Computed values

According to r2SCAN+rVV10, Gd2TeS2 (space group P-3m1) has a m_h (∥ ab) of 0.62 m_e and a m_h* (∥ c) of 0.44 m_e.
According to a dielectric-dependent hybrid+SOC, the β-(Al0.375Ga0.625)2O3–β-Al1.5In0.25Ga0.25O3 heterointerface, coherently strained to (010)-oriented β-(Al0.375Ga0.625)2O3 has a conduction band lineup (β-Al1.5In0.25Ga0.25O3 measured from β-(Al0.375Ga0.625)2O3) of 0.165 eV, a calculated bandgap of β-(Al0.375Ga0.625)2O3 of 5.973 eV and a calculated bandgap of β-Al1.5In0.25Ga0.25O3 of 6.346 eV.
At the PET-OMat-S (machine-learned potential) level, CaLaRh2Sn4 (space group P-1) shows a bulk modulus of 67 GPa.
According to v2-sregTM, LaAgZn2 (space group Fm-3m) has a DOS within ~0.2 eV of E_F of 0.429 states/eV per atom and an average Fermi velocity of 4.669 10⁵ m/s.
At the r2SCAN+rVV10 level, Br8MgNa3Rb3 (space group R-3m) shows a splitting of the top two valence bands of 0.00 eV.
At the r2SCAN meta-GGA level, AlHfNY2 (space group P4/mmm) shows a bare Drude plasma energy of 4.00 eV, a lowest principal unscreened plasma frequency of 3.64 eV, a lowest plasmon energy ħω_pl of 0.85 eV, an above-plasmon transparency window width of 0.00 eV, an opaque-surface solar absorptance α_sol of 49 % and a luminous transmittance T_lum for a 10 nm thin film of 19 %.
According to r2SCAN+rVV10, cubic Mo3Ga(110)/trigonal Te(10-10) (remark: this method failed a lab check: work of separation) has an interface separation energy of 3.57 J/m².
At the r2SCAN+rVV10 level, the Pt(111)/Ta2O5(110) interface (remark: this method failed a lab check: a work of adhesion's change between two substrates) shows a work of interfacial separation per unit area of 1.15 J/m², a work of adhesion W_ad (at most 2γ_metal) of 1.15 J/m² and a contact angle (CA) of 117 deg.
At the PET-OMat-S (machine-learned potential) level, BiCdGaSe (space group R3m) shows a lowest Γ-point phonon frequency excluding acoustic modes (imaginary reported as negative) of 31.46 cm-1.
According to r2SCAN meta-GGA, ScTiN2 (space group P4/mmm) has a bulk modulus of 251 GPa.
According to r2SCAN meta-GGA, CaCdK2Sb2 (space group P-4m2) (+2.4% axial strain along [100] at fixed cross-section) (remark: without LO-TO splitting) has a highest Γ-point phonon frequency of 206 cm-1.
At the r2SCAN meta-GGA level, RuSc2Si2 (space group C2/m) shows a volume-normalised absorption cross-section of a small spherical particle in water over 400–700 nm of 14 μm²/μm³ and a volume-normalised absorption cross-section of a small spherical particle in water over 700–1350 nm of 5.4 μm²/μm³.
At the r2SCAN meta-GGA level, FePdTi6 (space group C2/m) shows a NN Ti–Fe separation of 2.35 Å and a NN Fe–Pd separation of 2.76 Å.
According to r2SCAN+D3(BJ)-ATM, Sr3TaVO8 (space group R3m) has a lowest Γ-point phonon frequency excluding acoustic modes (imaginary reported as negative) of -134.3 cm-1, an orientationally averaged electronic relative permittivity ε_r,∞ of 3.474, a direction-averaged n(0) of 1.864 and an extraordinary minus ordinary refractive index of 0.026.
At the r2SCAN+U level, LiO4PV (space group Cmcm) shows an electron effective mass for density of states calculations of 1.4 m_e, a 300 K effective density of conduction-band states N_C of 4.2e+19 cm^-3, an energy difference from the first conduction band to the next with the same spin of 0.25 eV, a valence-band hole effective mass of 12 m_e, a hole density-of-states effective mass of 11 m_e and an effective density of states in the valence band at 300 K of 9.6e+20 cm^-3.
According to r2SCAN+rVV10, Br2Cs7H2Sb (space group Imm2) has an electron effective mass along b of 0.41 m_e, an electron effective mass along c of 0.48 m_e and a m_e*[100] of 0.50 m_e.
According to r2SCAN meta-GGA, AgMg2Rh2Sc5 (space group P4/mbm) has a colour parameter L* of 77, a CIELAB a* (+ red, − green) of 3, a b* of 5 and a chroma (C*_ab) of 5.
At the r2SCAN+rVV10 level, RhPoCl (space group C2/m) shows an effective mass of electrons in the layer plane of 0.42 m_e, an electron effective mass for density of states calculations of 1.3 m_e, a 300 K effective density of conduction-band states N_C of 3.7e+19 cm^-3, a ΔE to next CB of 0.33 eV, a valence-band hole effective mass of 1.2 m_e and a hole effective mass parallel to the layers of 1.4 m_e.
At the r2SCAN meta-GGA level, CoMn2S4 (space group C2/m) shows a volume magnetization μ_0M of 0.51 T and a spin polarization at the Fermi level of 98 %.
According to r2SCAN meta-GGA, Li2P3 (space group C2/m) has a closest P–P contact distance of 2.19 Å and a NN Li–P separation of 2.53 Å.
At the r2SCAN meta-GGA level, Hf2SZr (space group Cmcm) shows a NN Hf–S separation of 2.64 Å and a NN Zr–S separation of 2.80 Å.
According to r2SCAN meta-GGA, VNi3Rh (space group Cm) has an elastic stiffness C46 of 0.4 GPa.
At the r2SCAN meta-GGA level, AgCrGeSe3 (space group Cmcm) shows a mean atomic volume of 22.0 Å³/atom.
At the r2SCAN meta-GGA level, FeNaS3Ti (space group P2_1/m) shows a NN Fe–S separation of 2.24 Å, a NN Ti–S separation of 2.46 Å and a NN Na–S separation of 2.82 Å.